Crystal & Symmetry & Theory & Incompressibility [GPa] & experiment \\
\hline
Ta$_4$AlC$_3$ & P6$_3$/mmc & r2SCAN0 & 263 & bulk modulus 260 GPa \\